Computed values

Compound  Symmetry  Theory  Remark  Mixing energy relative to PdP₂O₆ and PdP₂S₆ in the Pmna structure [meV per atom]
Pd2P4SO11  P2  HSE  doubtful: the cell and its end members may not have kept one structure  53.6